Task: estimate the r2SCAN result for tetragonal Mg2Pd8P (P4/mmm, #123).
Answer: shortest Pd–P bond length 2.41 Å, shortest Mg–Pd bond length 2.77 Å and Pd–Pd nearest-neighbor distance 2.77 Å

Task: estimate the r2SCAN result for cubic Ba8Pd4Sc3O18 (Pm-3m, #221).
Answer: shortest Pd–O bond length 1.99 Å, shortest Sc–O bond length 2.09 Å and shortest Ba–O bond length 2.75 Å

Task: estimate the r2SCAN result for PbHg2UO6 (R-3).
Answer: shortest U–O bond length 2.10 Å, shortest Hg–O bond length 2.19 Å and shortest Pb–O bond length 2.50 Å

Q: What does r2SCAN give for tetragonal AlAm3O5 (I4/mcm, #140)?
A: The shortest Al–O bond length is 1.76 Å and the shortest Am–O bond length is 2.38 Å.

Q: What does r2SCAN give for tetragonal Pr3Si6N11 (P4bm, #100)?
A: The shortest Si–N bond length is 1.68 Å and the shortest Pr–N bond length is 2.50 Å.

Task: estimate the r2SCAN result for orthorhombic IrPTe (Pbca, #61).
Answer: shortest Ir–P bond length 2.37 Å and shortest P–Te bond length 2.54 Å

Task: estimate the r2SCAN result for orthorhombic ScNi6Ga6 (Immm, #71).
Answer: shortest Ni–Ga bond length 2.44 Å and shortest Sc–Ga bond length 2.73 Å

Q: What does r²SCAN+rVV10 give for C6H4F2O (P212121)?
A: The shortest H–O bond length is 0.98 Å, the shortest C–H bond length is 1.08 Å, the shortest C–F bond length is 1.34 Å and the shortest C–O bond length is 1.36 Å.